DFT results

When rock salt BaS (+0.75% isotropic strain within the (111) plane) is calculated with PBE, the calculated minimum direct band gap is 2.350 eV. As measured, unstrained BaS (NaCl type, Fm-3m) has a smallest direct gap of 3.94 eV (single crystal, 2 K, direct gap at X point).
When ZnH2O2 (P-3m1) is calculated with GW (G0W0@PBE), the calculated minimum direct band gap is 5.092 eV.